DFT results

We ran HSE06+BSE on CsPb2F5 in I4/mmm (+1.6% uniaxial strain along [100]) and found that its refractive index n at 589 nm with electron-hole interaction is 2.018.
When Zn₃Cd₂S₃Se₂ in Imm2 is calculated with Stillinger-Weber (force field), the shear modulus (VRH average) is 32.62 GPa, the Hill-averaged Young's modulus is 84.53 GPa, the polycrystalline Poisson's ratio ν (Hill average) is 0.296, the longitudinal wave velocity of the polycrystalline aggregate is 4.793 km/s, the v_t (polycrystal) is 2.581 km/s and the elastic Debye temperature θ_D is 302.1 K.
We ran r2SCAN+rVV10 with HSE06 band edges on MgO₂H₂ (0001) (P3̄m1) with a GaP (110) (F4̄3m) overlayer and found that its VBM of GaP relative to MgO₂H₂ is -0.01 eV and its CBM of GaP relative to MgO₂H₂ is -4.34 eV.
We ran r2SCAN+rVV10 on a Bi₂In₄S₉ (101) (P2₁/m)/RbDyS₂ (0001) (R3̄m) junction and found that its work per unit area to separate the interface into two free surfaces is 0.80 J m⁻², its d_min (film–substrate) is 2.85 angstrom and its interface dipole (ID) is 2.64 eV.
We ran r2SCAN with HSE06 band edges on As on P's site in BeSiAsP in Cc (in the growth that favours it most) and found that its formation energy at the VBM for charge state 0 is 0.08 eV.
When magnesium manganese selenide (Mg₅MnSe₆) in C2/m is calculated with DFT-r2SCAN, the hole effective mass at 13° from the a* axis is 1.2 m_0, the m_h* along b is 1.8 m_0 and the m_h at 13° to [001] is 1.8 m_0.
When Hf₄KCN₄ in R3̄m is calculated with DFT-r2SCAN, the first-neighbor distance r(Hf–N) is 2.11 angstrom, the first-neighbor distance r(Hf–C) is 2.28 angstrom and the first-neighbor distance r(K–N) is 2.84 angstrom.
We ran DFT-HSE06 on n-type carriers in scheelite-type PrAsO₄ and found that its largest ratio of power factor to scattering time at 300 K is 25 ×10¹⁰ W/(m K² s), its largest ratio of power factor to scattering time at 600 K is 56 ×10¹⁰ W/(m K² s) and its largest ratio of power factor to scattering time at 900 K is 76 ×10¹⁰ W/(m K² s).
When palladium indium telluride (Pd₅InTe) in P4/mmm is calculated with DFT-r2SCAN, the atomic volume is 17.5 Å³/atom.
When spinel Ni₂GeO₄ is calculated with r2SCAN+U, the Ni 3d PDOS per atom integrated over occupied states is 8.2, the centre of gravity of the occupied Ni 3d states with respect to the top of the valence band is -2.63 eV, the Ge 4s PDOS per atom integrated over occupied states is 0.6, the centre of gravity of the occupied Ge 4s states with respect to the top of the valence band is -8.09 eV, the Ge 4p PDOS per atom integrated over occupied states is 1.0 and the centre of gravity of the occupied Ge 4p states with respect to the top of the valence band is -5.03 eV.
When RbIBr₂ in R3̄m is calculated with SCAN, the CBM effective mass is 0.85 m_0.
We ran DFT-r2SCAN on Eu3ZnNb2O9 in P-3m1 and found that its ΔE_hull is 43 meV/atom, its cohesion energy is 6.05 eV/atom and its density is 7.34 g/cm3.
We ran DFT-r2SCAN on AcSb₅O₁₂ in R3̄m and found that its shear modulus of elasticity is 60.1 GPa, its elastic modulus (E) is 148 GPa, its negative ratio of transverse to axial strain is 0.23, its density is 6.47 g/cm3, its B is 85.1 GPa and its universal anisotropy factor A_U is 0.62.
We ran DFT-r2SCAN on MnPt₄Cu₄ intermetallic in I4/mmm and found that its ε_2 at 3 eV excluding the intraband (Drude) term is 14 and its ε_2 at 5 eV excluding the intraband (Drude) term is 5.8.
When tin ruthenium iridium oxide (SnRuIrO₆) in P4₂nm is calculated with DFT-r2SCAN, the ΔE_hull is 66 meV/atom, the cohesion energy is 5.03 eV/atom, the density is 8.42 g/cm3 and the energy of formation including the spin-orbit interaction is -1.290 eV/atom.
When ordered Sr₀.₅Ca₀.₅O₂ in C2/m is calculated with DFT-r2SCAN, the maximum polar LO phonon wavenumber is 460 cm^-1.
When double perovskite RuHoSr₂O₆ (calculated at 600 K) is calculated with DFT-r2SCAN, the phonon thermal conductivity along the a axis is 1.8 W/mK, the lattice thermal conductivity along the b axis is 1.8 W/mK and the c-axis lattice thermal conductivity is 1.8 W/mK.
We ran DFT-r2SCAN on Y₁₀OsAl₃ intermetallic in P6₃/mmc and found that its atomic volume is 27.6 Å³/atom.
When C₁₀H₁₅CaNO₉P₂ in P1̄ is calculated with r2SCAN+rVV10, the V_zz at the Ca nucleus is 1.42 ×10²¹ V/m², the (V_xx − V_yy)/V_zz at the Ca site is 0.86, the magnitude of C_Q(Ca) is 1.40 MHz, the highest ν_NQR(Ca) is 0.276 MHz, the V_zz at the N nucleus is -1.75 ×10²¹ V/m² and the (V_xx − V_yy)/V_zz at the N site is 0.05.
When a (0001) slab of hcp Cd is calculated with DFT-r2SCAN, the electron work function is 3.90 eV. In the lab, Cd (P63/mmc) shows a work function of 4.22 eV (polycrystal or average over low-index faces).
We ran r2SCAN+rVV10 on C₁₃H₁₄Cl₂N₂Pb in P2₁/m and found that its stiffness matrix element C46 is -0.3 GPa.
When C₁₆H₁₀CoN₁₂ in C2/m is calculated with r2SCAN+rVV10, the Co 3d PDOS per atom integrated over occupied states is 7.2, the centre of gravity of the occupied Co 3d states with respect to the top of the valence band is -1.88 eV, the C 2p PDOS per atom integrated over occupied states is 2.6, the centre of gravity of the occupied C 2p states with respect to the top of the valence band is -5.33 eV, the N 2p PDOS per atom integrated over occupied states is 3.5 and the centre of gravity of the occupied N 2p states with respect to the top of the valence band is -5.11 eV.
When a (103) slab of yttrium iron aluminum germanide (Y₂FeAl₄Ge₂) in I4/mmm (Y-terminated, with Al beneath) is calculated with DFT-r2SCAN, the electron work function is 3.18 eV.
When Ca₂NF in R3m is calculated with r2SCAN shifted to the HSE06 gap, the refractive index perpendicular to the c axis at 589 nm is 2.16 and the RI at 589 nm (along c) is 2.07.
When a (010) slab of vanadium manganese nickel phosphide (VMn₂NiP₂) in Pmc2₁ (Mn-terminated, with P beneath) is calculated with DFT-r2SCAN, the surface energy per unit area is 1.37 J m⁻².
We ran DFT-r2SCAN on scandium tantalum oxide (ScTaO₄) in C2/c and found that its stiffness matrix element C46 is -9.4 GPa.
When CaCu₅In₇ intermetallic in Imm2 is calculated with DFT-r2SCAN, the perceptual lightness L* is 88, the CIELAB a* (+ red, − green) is 0.00, the b* is 1 and the CIELAB chroma C* is 1.
When ZnCd₂Te₂Se in Cmc2₁ is calculated with r2SCAN+rVV10 and r2SCAN (remark: signs depend on the cell's orientation), the piezoelectric constant e15 is 0.08 C m⁻², the piezoelectric constant e24 is 0.08 C m⁻², the piezoelectric constant e31 is 0.09 C m⁻², the piezoelectric constant e32 is 0.10 C m⁻² and the piezoelectric constant e33 is -0.17 C m⁻².
We ran r2SCAN+rVV10 on C₄N₄Te in P2₁2₁2₁ and found that its Te 5p PDOS per atom integrated over occupied states is 2.9 and its centre of gravity of the occupied Te 5p states with respect to the top of the valence band is -2.49 eV.
We ran DFT-r2SCAN on a neutral phosphorus vacancy (V_P) (site 4 of 4) in indium aluminum phosphide (In₆AlP₇) in Cm (supercell size: 28 atoms) and found that its net spin magnetisation per cell is 0.926 μ_B and its maximum atom-resolved spin moment is 0.079 μ_B.
We ran r2SCAN+rVV10 on SiSeS in P2₁/c (calculated at 300 K) and found that its a-axis lattice thermal conductivity of a single 100 nm grain is 0.92 W/mK, its κ_L along b in a single 100 nm grain is 2.4 W/mK and its single-grain lattice thermal conductivity κ_l (c axis, 100 nm grain) is 4.3 W/mK.
When calcium nickel silver germanide (CaNiAgGe₂) in I4̄m2 is calculated with DFT-r2SCAN, the optical absorption per unit volume of a small spherical particle in water between 400 and 700 nm is 19 μm²/μm³ and the optical absorption per unit volume of a small spherical particle in water between 700 and 1350 nm is 9.8 μm²/μm³.